Compound, Space group, Theory, Result
Ca2Si3O8, #12, SevenNet-0 (machine-learned potential), unit cell volume 278.6 Å³; number of atoms in the cell 26
CuLi3Cl4, #160, HSE06 hybrid DFT, "volume of the unit cell (hexagonal axes, 24 atoms) 490.4 Å³"
V7Ni8Sr2Ba2SiO32, #1, r²SCAN+U, unit cell volume 618.8 Å³; number of atoms in the cell 52
ordered TiNI0.5Cl0.5, #11, rev-vdW-DF2, unit cell volume (12 atoms) 230.6 Å³
BiLa3Se3, #12, r2SCAN meta-GGA, unit cell volume (28 atoms) 1033 Å³; volume per atom 36.88 Å³
α-Si3N4, P31c, GFN1-xTB (tight binding), unit cell volume 320.1 Å³; number of atoms in the cell 28
NiTi2O5, Cmc21, r²SCAN+U, conventional cell volume (Z = 4) 362.6 Å³
RbI7, #7, r²SCAN+rVV10, unit cell volume 719.8 Å³; number of atoms in the cell 16
Al2Co2S5, #6, r²SCAN+rVV10, conventional cell volume 339.7 Å³; number of atoms in the cell 18; volume per atom 18.87 Å³
SnGeSi4, #8, DFT-LDA, unit cell volume 261.5 Å³; number of atoms in the cell 12; volume per atom 21.79 Å³
NiPdPtFe, #47, DFT (PBE), cell volume (4 atoms) 54.73 Å³
Lu4B2O9, #1, PBE0, cell volume V 181.5 Å³; number of formula units Z 1